DFT-r2SCAN gives rhombohedral PdSiF$_6$ (space group R$\bar{3}$) a mean Pd spin magnetic moment including the spin polarization it induces of 2 μ_B.
DFT-r2SCAN predicts that tetragonal strontium calcium fluoride (SrCaF$_4$) (space group I4$_1$/amd) has a volume per atom of 14.8 Å^3/atom.
DFT-HSE06 predicts that monoclinic rubidium manganese hafnium selenide (Rb$_2$MnHf$_2$Se$_6$) (space group C2/m) has a calculated band gap of 2.06 eV.
PET-MAD-S 1.6 (machine-learned potential) gives orthorhombic IrIn$_3$ intermetallic (space group Pnma) a volume per atom of 20.9 Å^3/atom.
DFT-r2SCAN predicts that tetragonal lanthanum nickel zinc phosphide (La$_2$Ni$_4$ZnP$_3$) (space group P$\bar{4}$m2) has an unscreened Drude plasma energy of 3.48 eV, a minimum principal-axis bare plasma energy ħω_p,min of 2.72 eV, a lowest plasmon energy of 15.61 eV, a percentage of solar radiation absorbed by an opaque slab of 49 %, a T$_{lum}$ (film thickness 10 nm) of 33 % and a spectral width of the hyperbolic regime of 0.00 eV.
DFT (LDA) predicts that tetragonal InGaAlBP$_4$ (space group I$\bar{4}$) has a volume per atom of 18.4 Å^3/atom.
DFT-PBEsol gives rhombohedral Ga$_3$AlPSb$_3$ (space group R3m) ((0001) plane strained biaxially by +1%, remaining dimensions unchanged) an average DOS within approximately ±0.2 eV of the Fermi level of 0.048 states/eV per atom, a total energy per atom referenced to zero strain of 2.055 meV/atom and a mean in-plane stress (negative in compression) of 1.315 GPa.
DFT-r2SCAN gives La5Ge3 (space group P63/mcm) a La 5d partial density of states at the Fermi level per eV per La atom of 0.82, a La 4f partial density of states at the Fermi level per eV per La atom of 0.071, a Ge 4s partial density of states at the Fermi level per eV per Ge atom of 0.009 and a Ge 4p partial density of states at the Fermi level per eV per Ge atom of 0.16.